Computed values

## Br₂Li₂ORb₂ in I4/mmm, #139
PBEsol results
softest optical mode frequency at q = 0 (negative if unstable): -173.3 cm-1
mean electronic dielectric constant ε_∞: 3.265
zero-frequency electronic refractive index (directional average): 1.807
extraordinary minus ordinary refractive index: 0.071

## LiYAuGa in F-43m
PBEsol results
softest optical mode frequency at q = 0 (negative if unstable): 85.39 cm-1

## Pt₅V in Cmmm, #65, with the lattice vectors of TiPt₅
r2SCAN results
softest optical mode frequency at q = 0 (negative if unstable): 88.22 cm-1

## Ir₂Ni in P3̄m1, #164, ε_[112̄0] = +2%, uniaxial
PBEsol results
softest optical mode frequency at q = 0 (negative if unstable): 96.30 cm-1

## silicon in C2/m, #12
r2SCAN results
softest optical mode frequency at q = 0 (negative if unstable): 99.44 cm-1
average κ_L at room temperature: 64.27 W/(m K)
average κ_L at room temperature (isotopically pure): 66.93 W/(m K)
measured: Si (diamond, Fd-3m): thermal conductivity 1.5 W/(cm K)

## Pb₅Se₃SnTe₃ in P3m1, #156
HSE06 results
softest optical mode frequency at q = 0 (negative if unstable): -35.66 cm-1

## LiNSeSr₂ in P4/mmm, #123
PBEsol results
softest optical mode frequency at q = 0 (negative if unstable): 50.54 cm-1
E_onset (α = 10 μm⁻¹): 2.098 eV
reflectance R at λ = 589 nm: 25.81 %
589 nm refractive index: 2.981
imaginary refractive index (589 nm): 0.473
193 nm refractive index: 1.779

## ClISe in P1, #1
optPBE-vdW results
softest optical mode frequency at q = 0 (negative if unstable): 23.47 cm-1

## wurtzite gallium(III) nitride in P6₃mc, #186, ε_biax = +2% in the (112̄0) plane
r2SCAN results
softest optical mode frequency at q = 0 (negative if unstable): 141.4 cm-1
mean electronic dielectric constant ε_∞: 5.584
average κ_L at room temperature: 179.7 W/(m K)
basal-plane (⊥ c) lattice thermal conductivity at room temperature: 183.7 W/(m K)
c-axis component of the lattice thermal conductivity tensor at room temperature: 171.8 W/(m K)
average κ_L at room temperature (isotopically pure): 239.3 W/(m K)
measured: GaN (P63mc): thermal conductivity 2 W/(cm K) (single crystal, 1e+18 carriers per cm³, in the basal plane, 298 K, n-type, laser flash); unstrained GaN (P63mc): thermal conductivity 2.4 W/(cm K); unstrained GaN (hexagonal, P63mc): electronic permittivity 5.35 (298 K); unstrained GaN (wurtzite, P63mc): thermal conductivity 225 W/(m K) (along c, low defect density, natural isotopes)

## Mg₂SeTe₃Zn₂ in P4̄m2, #115
vdW-DF results
softest optical mode frequency at q = 0 (negative if unstable): 47.25 cm-1

## HgMgS₃Zn in Pmm2, #25
PBEsol results
softest optical mode frequency at q = 0 (negative if unstable): 25.63 cm-1

## hexagonal GeMn₃
MACE-MPA-0 (machine-learned potential) results
softest optical mode frequency at q = 0 (negative if unstable): 80.60 cm-1